First-principles data

| crystal | symmetry | functional | result |
|---|---|---|---|
| TiVMoPt | F-43m | r²SCAN | interband ε_2 at 3 eV 27; interband ε_2 at 5 eV 9.5 |
| HfZrTi | #194 | r²SCAN | interband ε_2 at 0.5 eV 82; interband ε_2 at 0.75 eV 56; interband ε_2 at 1 eV 40; interband ε_2 at 1.25 eV 31; interband ε_2 at 1.5 eV 28; interband ε_2 at 2 eV 26 |
| ScRu4ZnGa2 | #123 | r²SCAN | interband ε_2 at 0.5 eV 80; interband ε_2 at 0.75 eV 48; interband ε_2 at 1 eV 29; interband ε_2 at 1.25 eV 19; interband ε_2 at 1.5 eV 14; interband ε_2 at 2 eV 10 |
| La2PdPtSn4 | Amm2 | r²SCAN | interband ε_2 at 3 eV 13; interband ε_2 at 5 eV 8.4 |
| MgPt6Sb | #123 | r²SCAN | interband ε_2 at 3 eV 19; interband ε_2 at 5 eV 7.9 |
| Cs2ScTe3 | #63 | r²SCAN+rVV10 | interband ε_2 at 3 eV 3.6; interband ε_2 at 5 eV 4.6 |
| CdBiSb | #1 | r²SCAN+rVV10 | interband ε_2 at 3 eV 11; interband ε_2 at 5 eV 4.1 |
| Ca2Zn4Al3 | #64 | r²SCAN | interband ε_2 at 0.5 eV 125; interband ε_2 at 0.75 eV 79; interband ε_2 at 1 eV 56; interband ε_2 at 1.25 eV 44; interband ε_2 at 1.5 eV 30; interband ε_2 at 2 eV 20 |
| CaPtSn2 | P21/m | r²SCAN | interband ε_2 at 3 eV 11; interband ε_2 at 5 eV 5.6 |
| Y8ZnSe4S3 | #166 | r²SCAN | interband ε_2 at 3 eV 3.9; interband ε_2 at 5 eV 5.3 |
| Ni5CuZn6 | Cmmm | r²SCAN | interband ε_2 at 0.5 eV 34; interband ε_2 at 0.75 eV 15; interband ε_2 at 1 eV 14; interband ε_2 at 1.25 eV 16; interband ε_2 at 1.5 eV 15; interband ε_2 at 2 eV 10 |
| Mn2CoPtN | #123 | r²SCAN | interband ε_2 at 0.5 eV 47; interband ε_2 at 0.75 eV 32; interband ε_2 at 1 eV 36; interband ε_2 at 1.25 eV 34; interband ε_2 at 1.5 eV 28; interband ε_2 at 2 eV 23 |
| ScAg2Si2 | I4/mmm | r²SCAN | interband ε_2 at 3 eV 13; interband ε_2 at 5 eV 10 |
| Sr2SnSb4 | #115 | r²SCAN+rVV10 | interband ε_2 at 3 eV 19; interband ε_2 at 5 eV 7.9 |
| BaCuSe2 | P4/nmm | r²SCAN+rVV10 | interband ε_2 at 0.5 eV 9.5; interband ε_2 at 0.75 eV 5.1; interband ε_2 at 1 eV 3.0; interband ε_2 at 1.25 eV 2.6; interband ε_2 at 1.5 eV 2.3; interband ε_2 at 2 eV 1.7 |
| Ca2RhIr3Ge4 | P-4m2 | r²SCAN | interband ε_2 at 3 eV 9.6; interband ε_2 at 5 eV 5.5 |
| BaPd5As2 | Immm | r²SCAN | interband ε_2 at 0.5 eV 71; interband ε_2 at 0.75 eV 29; interband ε_2 at 1 eV 19; interband ε_2 at 1.25 eV 14; interband ε_2 at 1.5 eV 13; interband ε_2 at 2 eV 13 |
| Sc6SiAs2S3 | C2/m | r²SCAN | interband ε_2 at 0.5 eV 3.0; interband ε_2 at 0.75 eV 3.2; interband ε_2 at 1 eV 4.5; interband ε_2 at 1.25 eV 5.8; interband ε_2 at 1.5 eV 7.0; interband ε_2 at 2 eV 10 |
| CsK2Ag2Cl7 | I4/mmm | r²SCAN+rVV10 | interband ε_2 at 3 eV 0.13; interband ε_2 at 5 eV 0.03 |
| Sc3RuGa2AlGe2 | #38 | r²SCAN | interband ε_2 at 0.5 eV 17; interband ε_2 at 0.75 eV 21; interband ε_2 at 1 eV 23; interband ε_2 at 1.25 eV 19; interband ε_2 at 1.5 eV 18; interband ε_2 at 2 eV 20 |
| ScNi3Si2 | #191 | r²SCAN | interband ε_2 at 0.5 eV 26; interband ε_2 at 0.75 eV 30; interband ε_2 at 1 eV 30; interband ε_2 at 1.25 eV 20; interband ε_2 at 1.5 eV 17; interband ε_2 at 2 eV 13 |
| ordered YTe0.2S0.8 | #12 | r²SCAN | interband ε_2 at 0.5 eV 84; interband ε_2 at 0.75 eV 33; interband ε_2 at 1 eV 19; interband ε_2 at 1.25 eV 9.8; interband ε_2 at 1.5 eV 5.9; interband ε_2 at 2 eV 3.4 |
| ThFe2Si2 | #139 | r²SCAN | interband ε_2 at 0.5 eV 48; interband ε_2 at 0.75 eV 40; interband ε_2 at 1 eV 32; interband ε_2 at 1.25 eV 27; interband ε_2 at 1.5 eV 23; interband ε_2 at 2 eV 17 |
| Rh2MnIn | #123 | r²SCAN | interband ε_2 at 0.5 eV 36; interband ε_2 at 0.75 eV 25; interband ε_2 at 1 eV 21; interband ε_2 at 1.25 eV 23; interband ε_2 at 1.5 eV 22; interband ε_2 at 2 eV 17 |